Calculated properties

tetragonal Ba1 Cu2 S4 Si1 (I-42m, No. 121) was studied in mTASK, where its computed energy gap equals 2.35 eV.

Within PET-OMAD-S (machine-learned potential), monoclinic Ge2 S1 Sn1 Te3 (Cm, No. 8) is found to have an enthalpy of formation of -0.13 eV atom⁻¹.

C on P's site in MgGeP2 (I-42d) (in the growth that favours it most) was studied in r2SCAN with HSE06 band edges, where its charge-state +2 formation energy (EF at the VB maximum) equals 3.67 eV, its charge-state +1 formation energy (EF at the VB maximum) equals 3.73 eV, its charge-state 0 formation energy (EF at the VB maximum) equals 3.06 eV and its charge-state -1 formation energy (EF at the VB maximum) equals 3.42 eV.

Within DFT-r2SCAN, tetragonal Mg1 Rh2 Sb1 (I4/mmm, No. 139) is found to have a resistivity × MFP, worst axis of 24.3 ×10⁻¹⁶ Ω m².

KTaO3/SrSnO3 on KTaO3(001) was studied in a dielectric-dependent hybrid + SOC, where its valence band offset of KTaO3 with respect to SrSnO3 equals 0.433 eV, its computed band gap Eg of KTaO3 equals 3.775 eV and its computed band gap Eg of SrSnO3 equals 4.530 eV.

hexagonal Ga1 La1 Ni1 Pd1 (P-6m2, No. 187) was studied in DFT-r2SCAN, where its 5d-projected local density of states at the Fermi level per eV per lanthanum atom equals 0.64, its 4f-projected local density of states at the Fermi level per eV per lanthanum atom equals 0.095, its 3d-projected local density of states at the Fermi level per eV per nickel atom equals 0.47, its 4d-projected local density of states at the Fermi level per eV per palladium atom equals 0.18, its 4s-projected local density of states at the Fermi level per eV per gallium atom equals 0.041 and its 4p-projected local density of states at the Fermi level per eV per gallium atom equals 0.63.

La2Pd2Ag (P4/mbm) was studied in DFT-r2SCAN, where its La 5d orbital occupancy per atom equals 2.1, its band center ε_5d − EF of occupied La states equals -2.27 eV, its La 4f orbital occupancy per atom equals 0.2, its band center ε_4f − EF of occupied La states equals -2.38 eV, its Pd 4d orbital occupancy per atom equals 9.2 and its band center ε_4d − EF of occupied Pd states equals -3.33 eV.

A sulfur-site vacancy in orthorhombic S4 Sc2 Sr1 (Pnma, No. 62) (on the 4c site with fractional coordinates (0.38, 0.25, 0.53)) was studied in r2SCAN with HSE06 band edges (remark: further charges may be stable), where its double donor level (2+/1+) above Ev equals 2.21 eV, its double donor level (2+/1+) below Ec equals 0.12 eV, its donor level (1+/0) above Ev equals 2.30 eV and its donor level (1+/0) below Ec equals 0.03 eV.

Within DFT-r2SCAN, Ba2Ag5In4 (Fmmm) is found to have a CIELAB lightness L* of 82, a CIE a* of 1, a CIELAB yellow-blue coordinate b* of 3 and a chroma (C*ab) of 3.

orthorhombic rubidium fluoroberyllate (Rb2BeF4) (Pnma, No. 62) was studied in DFT-r2SCAN, where its 1D u_rms(Rb) at 0 K equals 0.051 Å, its 1D u_rms(Be) at 0 K equals 0.064 Å and its 1D u_rms(F) at 0 K equals 0.074 Å.

Sr2ScO3Cl (P4/nmm) (-3% uniaxial strain along [110]) was studied in DFT-r2SCAN (remark: without LO-TO splitting), where its highest Γ-point phonon frequency equals 652 cm^-1.

Within DFT-HSE06, the monoclinic Ga1 K1 Se2(001) surface (C2/c, No. 15) (film 16.1 angstroms in thickness) is found to have a surface formation energy of 0.30 J/m^2.